First-principles data

At the r²SCAN level, Na₂Sn(C₂O₄)₂ (No. 15) shows a modulus of elasticity in shear of 16.5 GPa, a modulus of elasticity of 41.2 GPa, a Poisson coefficient of 0.25, a density of 3.00 g cm⁻³, a modulus of hydrostatic compression of 25.2 GPa and a universal elastic anisotropy (AU) of 1.1.